Computed values

| Formula | Symmetry | Method | Result |
|---|---|---|---|
| MgCd2Se3 | Imm2 | r2SCAN+rVV10 | volume of the conventional unit cell (12 atoms) 330.5 Å³ |
| trigonal MoSi35C36 | P3m1, #156 | r2SCAN | unit cell volume (Z = 1) 751.7 Å³ |
| orthorhombic MgGaAsO | Pca2_1, #29 | PBEsol | volume of the conventional unit cell (Z = 4) 268.4 Å³; volume per atom 16.77 Å³ |
| NaNiO2 | C2/c | r2SCAN | cell volume V (Z = 4) 155.4 Å³ |
| tetragonal MgGeO2 | P4mm, #99 | LDA | unit cell volume (Z = 1) 56.51 Å³ |
| stannite Zn2CuGaSe4 | I-42m | PBE0 | cell volume 361.1 Å³; number of formula units Z 2; volume per atom 22.57 Å³ |
| monoclinic K3RbCu2Sb2 | Pm, #6 | MACE-MPA-0 (machine-learned potential) | unit cell volume 271.3 Å³; number of formula units Z 1; volume per atom 33.91 Å³ |
| orthorhombic Be13Se15 | Pmmn, #59 | r2SCAN+rVV10 | conventional cell volume (56 atoms) 993.4 Å³ |